{"compound": "KBiZn2Cl8", "space_group": "#148", "method": "r2SCAN+rVV10", "E_above_hull [meV atom⁻¹]": 44, "cohesive energy (E_coh) [eV atom⁻¹]": 2.93, "ρ [g/cc]": 3.48, "DFT+SOC formation energy [eV atom⁻¹]": -1.447}
{"compound": "Sc4CdGa11", "space_group": "Amm2", "system": "close pair", "method": "DFT-LDA", "remark": "doubtful: it includes the strain energy of another functional's geometry", "pair interaction energy (negative = attractive) [eV]": -0.016}
{"compound": "Zr6MnGa2", "space_group": "#189", "method": "r²SCAN", "remark": "metallic, and in good metals electrons carry most of the heat", "K/μ": 2.37, "longitudinal sound velocity [km s⁻¹]": 4.77, "transverse wave speed cT [km s⁻¹]": 2.48, "average elastic wave velocity vm [km s⁻¹]": 2.78, "θD [K]": 303, "lower limit of lattice thermal conductivity [W m-1 K-1]": 0.73}
{"compound": "MnGa4", "space_group": "#229", "system": "at a pressure of 4 GPa", "method": "DFT-LDA", "cell volume per atom [Å^3/atom]": 15.8}
{"compound": "Zr6RhAl2", "space_group": "P-62m", "method": "r²SCAN", "calculated Eg [eV]": 0.00}
{"compound": "Tl2PbMnCl6", "space_group": "#2", "method": "r2SCAN+U+rVV10", "electron occupation of the 6s subshell per thallium atom": 2.0, "occupied Tl 6s band centre relative to the VBM [eV]": -3.47, "electron occupation of the 6p subshell per thallium atom": 0.7, "electron occupation of the 6s subshell per lead atom": 2.0, "occupied Pb 6s band centre relative to the VBM [eV]": -6.23, "electron occupation of the 6p subshell per lead atom": 1.3}
{"compound": "Zr10Ga6N", "space_group": "#162", "method": "r²SCAN", "ratio of absorption cross-section to particle volume for a small sphere suspended in water at wavelengths of 400 to 700 nm [μm²/μm³]": 15, "ratio of absorption cross-section to particle volume for a small sphere suspended in water at wavelengths of 700 to 1350 nm [μm²/μm³]": 6.0}
{"compound": "CsRb2HgH5", "space_group": "#140", "method": "r²SCAN", "cell volume per atom [Å^3/atom]": 22.4}
{"compound": "C10H12CuN8O", "space_group": "P-1", "method": "r2SCAN+rVV10", "E_above_hull [meV atom⁻¹]": 299, "cohesive energy (E_coh) [eV atom⁻¹]": 4.68, "ρ [g/cc]": 1.71}
{"compound": "Ni2Rh2IrPt2", "space_group": "#12", "method": "r²SCAN", "elastic constant C44 [GPa]": 142, "elastic constant C55 [GPa]": 94.0, "elastic constant C66 [GPa]": 141, "elastic constant C15 [GPa]": -38.9, "elastic constant C25 [GPa]": -7.8, "elastic constant C35 [GPa]": 10.1}
{"compound": "alpha-CdP2", "method": "r2SCAN + spin-orbit coupling", "intrinsic thermopower at 900 K with a scattering rate proportional to the density of states [μV K⁻¹]": -260}
{"compound": "alpha-Hf2O(PO4)2", "method": "r²SCAN", "electron Fröhlich coupling constant": 3.98, "polaron binding energy for electrons [meV]": 320, "hole Fröhlich parameter αh": 6.67, "⟨ħω_LO⟩ [meV]": 76}
{"compound": "LiNO3·3H2O(110)", "space_group": "#63", "system": "half a plane of Li termination above 2 O, from the bulk band edges", "method": "HSE", "surface ionization energy [eV]": 8.48}
{"compound": "LaIr3Si2", "space_group": "P6/mmm", "method": "r²SCAN", "ρλ figure of merit along the worst transport axis [×10⁻¹⁶ Ω m²]": 30.1}
{"compound": "B2 NiAl", "system": "applied [001]–[110] shear of +2.25%", "method": "r²SCAN", "lowest q = 0 optical phonon frequency ν_opt (minus sign if imaginary) [cm^-1]": 294.3}
{"compound": "Ag3Sn(001) [Pmmn]/platinum monogermanide (011) [Pnma] interface", "method": "r2SCAN+rVV10", "ideal work of separation (W_sep) [J/m²]": 1.43, "shortest nearest-neighbour distance across the interface [Å]": 2.44, "work function of Ag3Sn minus that of PtGe [eV]": -0.362}